{"formula": "rhombohedral Bi2Se3(0001)/zircon-type YVO4(100)", "xc": "r2SCAN+rVV10", "work of separation [J/m²]": 0.29, "shortest distance across [Å]": 3.01, "interface dipole [eV]": -0.13}